Calculated properties

Within r²SCAN+rVV10, rubidium hexachloroantimonate(V) (RbSbCl6) (C2/c) is found to have a m_h* along [101] of 4.4 mₑ, a m_h* along [10−1] of 8.6 mₑ and a b-axis hole effective mass of 10 mₑ.
Y4Rh3 (R-3m) was studied in r²SCAN, where its n(Y 4d) per atom summed over filled states equals 2.0, its band center ε_4d − E_F of occupied Y states equals -2.13 eV, its n(Rh 4d) per atom summed over filled states equals 8.4 and its band center ε_4d − E_F of occupied Rh states equals -2.43 eV.
ErMnIr4 (F-43m) (keeping the ErMnCo4 lattice) was studied in PBEsol+DMFT (remark: 4f levels left out), where its computed energy gap equals 0.0 eV.
Within r²SCAN, cesium carbonate (Cs2CO3) (Pnma) is found to have a b-axis hole effective mass of 7.3 mₑ and a hole eff. mass (c direction) of 16 mₑ.